DFT-r2SCAN predicts that the Sr-Cu-In compound Sr2CuIn8 (space group P4/mmm, no. 123) has a shear modulus of 20.2 GPa, a Young's modulus of 52.3 GPa, a Poisson ratio of 0.30, a density of 6.73 g/cm³, a hydrostatic bulk modulus of 42.9 GPa and a universal anisotropy index of 0.08.
r2SCAN+U gives AlV2F9 (aluminum vanadium fluoride) (space group P-3m1, no. 164) a shear modulus of 58.1 GPa, a Young's modulus of 150 GPa, a Poisson ratio of 0.29, a density of 3.07 g/cm³, a hydrostatic bulk modulus of 120 GPa and a universal anisotropy index of 2.9.
DFT-r2SCAN predicts that Mg2PtSi (magnesium platinum silicide) (space group P6_3/mmc, no. 194) has a shear modulus of 67.9 GPa, a Young's modulus of 169 GPa, a Poisson ratio of 0.24, a density of 6.69 g/cm³, a hydrostatic bulk modulus of 104 GPa and a universal anisotropy index of 0.25.
r2SCAN+rVV10 predicts that CsAmS2 (cesium americium sulfide) (space group R-3m, no. 166) has a shear modulus of 23.6 GPa, a Young's modulus of 59.7 GPa, a Poisson ratio of 0.26, a density of 6.08 g/cm³, a hydrostatic bulk modulus of 42.1 GPa and a universal anisotropy index of 0.73.